First-principles data

r²SCAN run on Mn₂Fe₃Ge (I4₁/amd) finished: n(Ge 4p) per atom summed over filled states = 3.3, EF-referenced center of mass of the occupied Ge 4p partial DOS = -4.57 eV
HSE run on BiMoN₃ (Cmcm), (001) plane strained biaxially by -2% finished: computed energy gap = 0.95 eV